{"formula": "Zr3BiN", "sg": "Cmcm", "xc": "r2SCAN meta-GGA", "cell volume (Z = 4) [Å³]": 379.4}
{"formula": "Zr2ZnC", "sg": "No. 63", "xc": "r2SCAN meta-GGA", "cell volume [Å³]": 261.6, "number of formula units Z": 4}
{"formula": "TiSi3C4", "sg": "No. 156", "xc": "DFT (PBEsol)", "cell volume [Å³]": 88.04, "number of atoms in the cell": 8, "volume per atom [Å³]": 11.00}
{"formula": "Zr4GeSi7", "sg": "No. 5", "xc": "DFT (PBEsol)", "cell volume [Å³]": 393.5, "number of formula units Z": 2}
{"formula": "L12 NbZn3", "xc": "DFT (PBE)", "cell volume [Å³]": 61.05, "number of formula units Z": 1}
{"formula": "SnPb3C2Ge2", "sg": "No. 25", "xc": "r2SCAN meta-GGA", "cell volume [Å³]": 193.7, "number of formula units Z": 1}
{"formula": "Pt4Bi5P3", "sg": "R3", "xc": "DFT (PBEsol)", "cell volume (hexagonal axes) [Å³]": 768.4, "number of formula units Z": 3}
{"formula": "AgAl3As2Te2", "sg": "No. 115", "xc": "DFT (PBEsol)", "cell volume (Z = 1) [Å³]": 210.1, "volume per atom [Å³]": 26.26}
{"formula": "Ag2V3S6Te", "sg": "No. 189", "xc": "PET-MAD-S 1.6 (machine-learned potential)", "cell volume (12 atoms) [Å³]": 214.2}
{"formula": "MgMn19O20", "sg": "No. 82", "xc": "r²SCAN+U", "cell volume [Å³]": 1052, "number of atoms in the cell": 80}
{"formula": "Ba3Ag2Zn2Sb4", "sg": "No. 164", "xc": "r²SCAN+rVV10", "cell volume (Z = 1) [Å³]": 332.9}
{"formula": "Na2S5", "sg": "C2/m", "xc": "HSE06 hybrid DFT", "cell volume (14 atoms) [Å³]": 295.6}
{"formula": "SrNbO2Se", "sg": "P4/mmm", "xc": "MACE-MPA-0 (machine-learned potential)", "cell volume [Å³]": 88.56, "number of formula units Z": 1}
{"formula": "strontium metaniobate (SrNb2O6)", "sg": "No. 55", "xc": "DFT (PBEsol)", "cell volume (Z = 2) [Å³]": 238.0}
{"formula": "Pb2RuI6", "sg": "No. 162", "xc": "r2SCAN meta-GGA", "cell volume [Å³]": 376.9, "number of formula units Z": 1, "volume per atom [Å³]": 41.88}
{"formula": "Ag8Al", "sg": "No. 139", "xc": "HSE06 hybrid DFT", "cell volume (18 atoms) [Å³]": 313.1, "volume per atom [Å³]": 17.40}